Calculated properties

We ran r²SCAN with HSE06 band edges on Ni2Ga3 on Ge(111) (remark: this method failed its lab check) and found that its n-SBH is 0.48 eV and its p-SBH is 0.17 eV.

When Y$_{2}$Pd$_{14}$B$_{5}$ (I4$_{1}$/amd) is calculated with r²SCAN, the ρλ figure of merit along the worst transport axis is 49.9 ×10⁻¹⁶ Ω m².

When Mg$_{14}$GaSb (Amm2) is calculated with r²SCAN, the optical absorption per unit volume of a small spherical particle in water between 400 and 700 nm is 6.3 μm²/μm³ and the optical absorption per unit volume of a small spherical particle in water between 700 and 1350 nm is 1.4 μm²/μm³.

When Zr$_{2}$(PO$_{4}$)$_{2}$(SeO$_{4}$) (Cc) is calculated with r²SCAN shifted to the HSE06 gap, the refractive index n at 44° from [100] (λ = 589 nm) is 1.67, the real part of the refractive index for E ∥ b at 589 nm is 1.69 and the 589 nm refractive index for polarization 10° off the c-axis is 1.69.

When C$_{12}$H$_{9}$ClFNO$_{3}$ (P$\bar{1}$) is calculated with r²SCAN, the non-SOC r2SCAN band gap is 2.79 eV.

When NiPtGe$_{2}$ (Pmc2$_{1}$) is calculated with r²SCAN, the Ge 4p orbital occupancy per atom is 2.8 and the E$_{F}$-referenced center of mass of the occupied Ge 4p partial DOS is -4.44 eV.

We ran r²SCAN with spin–orbit coupling on Zn2Sn2Sb3As (C2) (remark: The undoped crystal's own electrons and holes change the coefficient by 10 μV/K or more up to 10¹⁸ per cm³ at 300 K, up to 10¹⁹ at 600 K and up to 10²⁰ at 900 K, and the second set's often at heavier doping and lower temperature too. Those values, of which some even have their sign reversed, hang on the gap, and on giving electrons and holes the same relaxation time. r2SCAN usually makes a gap too narrow. HSE06 gives these bands a gap of 0.35 eV) and found that its intrinsic conductivity normalised by the relaxation time τ at room temperature is 0.20 ×10¹⁸ per Ω m s, its intrinsic conductivity normalised by the relaxation time τ at 600 K is 1.1 ×10¹⁸ per Ω m s and its intrinsic conductivity normalised by the relaxation time τ at 900 K is 2.8 ×10¹⁸ per Ω m s.

We ran r²SCAN on SrPt$_{4}$Bi (F$\bar{4}$3m) and found that its plasma frequency ω$_{p}$ is 3.07 eV, its rms band velocity at the Fermi level is 2.81 ×10⁵ m/s and its ρ$_{0λ}$ product is 17.0 ×10⁻¹⁶ Ω m².

We ran r²SCAN on Mg$_{3}$Rh$_{2}$Ga (Fd$\bar{3}$m) and found that its Rh 4d orbital occupancy per atom is 8.7, its E$_{F}$-referenced center of mass of the occupied Rh 4d partial DOS is -2.34 eV, its Ga 4s orbital occupancy per atom is 1.3, its E$_{F}$-referenced center of mass of the occupied Ga 4s partial DOS is -7.09 eV, its Ga 4p orbital occupancy per atom is 2.5 and its E$_{F}$-referenced center of mass of the occupied Ga 4p partial DOS is -3.73 eV.

We ran r²SCAN on AlB (R3m) and found that its mean ε2 over 800–2500 nm (interband only, no Drude term) is 38.

We ran r²SCAN with HSE06 band edges on O-site F in M'-yttrium orthotantalate (P2/c) (4g site at (0.25, 0.08, 0.6)) (remark: further charges may be stable) and found that its ZPL for capture of a valence-band hole (initial charge state 0) is 4.45 eV, its reorganisation energy λ for hole capture by a centre of charge 0 is 0.93 eV, its mean energy of the phonons coupled to hole capture by a centre of charge 0 is 76 meV, its Huang–Rhys factor S (lower bound, hole capture, q = 0) is 12.3, its classical nonradiative hole-trapping barrier (defect charge 0 before capture) is 3.33 eV and its emission peak energy for radiative hole capture in charge state 0 is 3.52 eV.

When La$_{2}$Ag$_{7}$Al$_{3}$ (P2/m) is calculated with r²SCAN, the hyperbolic spectral bandwidth Δ(ħω) is 0.00 eV and the mean ε2 over 800–2500 nm (interband only, no Drude term) is 37.

When a (11$\bar{2}$0)-oriented BaIrRhCu surface (R3m) (film thickness 8.7 Å) is calculated with LDA (remark: doubtful: it includes the strain energy of another functional's geometry), the E$_{surf}$ is 1.80 J/m^2.

We ran HSE06 with spin–orbit coupling on holes in the valence band of CuCo$_{4}$GaS$_{8}$ (F$\bar{4}$3m) and found that its maximum power factor per unit relaxation time (PF/τ) for Seebeck magnitudes ≥ 100 μV/K at room temperature is 14 ×10¹⁰ W/(m K² s).

We ran r²SCAN on Ba2Zn3InAl4 (P-4m2) (remark: metallic, and in good metals electrons carry most of the heat) and found that its Pugh ratio (K/G) is 1.43, its longitudinal elastic wave velocity (v$_{l}$) is 4.51 km s⁻¹, its transverse acoustic velocity is 2.71 km s⁻¹, its average sound speed v$_{avg}$ is 3.00 km s⁻¹, its θ$_{D}$ is 313 K and its minimum lattice contribution to the thermal conductivity is 0.68 W/(m K).

We ran r²SCAN+rVV10 on C$_{21}$H$_{19}$P (P1) and found that its bulk modulus K is 12 GPa.